Simulation summary

1. CaOBr, Te substituting for Br in a sheet, 1 in 8: hybrid DFT (HSE06) calculated gap between filled and empty levels 0.853 eV, net spin moment of the cell 1 μB, largest spin moment on one atom 0.646 μB
2. Ge₄Pt₂Ta₃Zr [Cm, no. 8]: DFT (r2SCAN) volume 17 Å³/atom
3. Bi₂In₂La [Cmcm, no. 63]: r2SCAN+rVV10 resistivity times mean free path along worst axis 62.7 ×10⁻¹⁶ Ω m²
4. Sc12Co2RuSnSi2 [Immm]: DFT (r2SCAN) mean energy of a set of vacancies 2.16 eV